- CCl4 (space group P21/c): r2SCAN+rVV10 nearest neighbours (C–Cl) 1.77 Å
- β-tantalum oxynitride (space group P2_1/c): r2SCAN meta-GGA nearest neighbours (Ta–O) 2.01 Å, nearest neighbours (Ta–N) 2.05 Å
- MgZr5Ru6 (space group Immm): r2SCAN meta-GGA nearest neighbours (Zr–Ru) 2.74 Å, nearest neighbours (Mg–Ru) 2.83 Å
- orthorhombic In2 La5 Rh2 (space group Cmce): r2SCAN meta-GGA nearest neighbours (La–Rh) 2.76 Å, nearest neighbours (La–In) 3.36 Å
- La10Au3As8O10 (space group I4/m): r2SCAN meta-GGA nearest neighbours (La–O) 2.36 Å, nearest neighbours (As–As) 2.55 Å, nearest neighbours (Au–As) 2.59 Å
- tetragonal Mg1 Ru5 Ti4 (space group P4/mmm): r2SCAN meta-GGA nearest neighbours (Ti–Ru) 2.56 Å, nearest neighbours (Mg–Ru) 2.76 Å
- orthorhombic C1 Cs2 N2 (space group Immm): r2SCAN+rVV10 nearest neighbours (C–N) 1.23 Å, nearest neighbours (Cs–N) 3.06 Å
- BaScPt2Ga2 (space group P-3m1): r2SCAN meta-GGA nearest neighbours (Pt–Ga) 2.56 Å, nearest neighbours (Sc–Pt) 2.91 Å, nearest neighbours (Ba–Ga) 3.55 Å
- ScIr2SiB (space group I4mm): r2SCAN meta-GGA nearest neighbours (Si–B) 2.12 Å, nearest neighbours (Ir–B) 2.21 Å, nearest neighbours (Sc–Ir) 2.91 Å
- Ag2Pt3Se8 (space group C2/m): r2SCAN meta-GGA nearest neighbours (Pt–Se) 2.49 Å, nearest neighbours (Ag–Se) 2.65 Å
- orthorhombic Ag5 Pd1 (space group Cmmm): r2SCAN meta-GGA nearest neighbours (Ag–Ag) 2.85 Å, nearest neighbours (Pd–Ag) 2.85 Å
- rhombohedral Ac3 Ce1 Cs3 S8 (space group R-3m): r2SCAN+rVV10 nearest neighbours (Ce–S) 2.76 Å, nearest neighbours (Ac–S) 2.98 Å, nearest neighbours (Cs–S) 3.54 Å
- triclinic C15H12N4O4 (space group P-1): r2SCAN+rVV10 nearest neighbours (H–N) 1.02 Å, nearest neighbours (C–H) 1.08 Å, nearest neighbours (C–O) 1.22 Å, nearest neighbours (C–N) 1.33 Å, nearest neighbours (C–C) 1.35 Å
- orthorhombic Ni2 Sc6 Zn1 (space group Immm): r2SCAN meta-GGA nearest neighbours (Ni–Ni) 2.29 Å, nearest neighbours (Sc–Ni) 2.55 Å, nearest neighbours (Sc–Zn) 2.80 Å
- orthorhombic Ni1 Rh1 Sn2 (space group Pnnm): r2SCAN meta-GGA nearest neighbours (Ni–Sn) 2.63 Å, nearest neighbours (Rh–Sn) 2.64 Å
- monoclinic Na3 Te6 Ti1 V2 (space group C2/m): r2SCAN+rVV10 nearest neighbours (V–Te) 2.76 Å, nearest neighbours (Ti–Te) 2.78 Å, nearest neighbours (Na–Te) 3.14 Å
- tetragonal Ga4 La2 Mg1 Pt3 (space group P-4m2): r2SCAN meta-GGA nearest neighbours (Pt–Ga) 2.50 Å, nearest neighbours (Mg–Ga) 2.65 Å, nearest neighbours (La–Pt) 3.27 Å
- tetragonal Co1 Fe1 Rh1 (space group I4mm): r2SCAN meta-GGA nearest neighbours (Fe–Co) 2.45 Å, nearest neighbours (Fe–Rh) 2.56 Å
- tetragonal Co1 Sc1 Si3 (space group I4mm): r2SCAN meta-GGA nearest neighbours (Co–Si) 2.14 Å, nearest neighbours (Sc–Si) 2.85 Å
- monoclinic Hf3 P4 Sc1 (space group P2/c): r2SCAN meta-GGA nearest neighbours (Hf–P) 2.61 Å, nearest neighbours (Sc–P) 2.62 Å
- tetragonal Ge2 Mg1 Rh5 Y2 (space group P4/mbm): r2SCAN meta-GGA nearest neighbours (Rh–Ge) 2.44 Å, nearest neighbours (Y–Ge) 2.80 Å, nearest neighbours (Mg–Rh) 2.81 Å
- monoclinic Al2SnCl8 (tin(II) tetrachloroaluminate) (space group C2/c): r2SCAN+rVV10 nearest neighbours (Al–Cl) 2.12 Å, nearest neighbours (Sn–Cl) 2.87 Å
- rhombohedral Ir2 Ni3 (space group R-3m): r2SCAN meta-GGA nearest neighbours (Ni–Ni) 2.47 Å, nearest neighbours (Ni–Ir) 2.59 Å
- orthorhombic Al5 La2 Pt4 (space group Fmmm): r2SCAN meta-GGA nearest neighbours (Pt–Al) 2.50 Å, nearest neighbours (La–Pt) 3.17 Å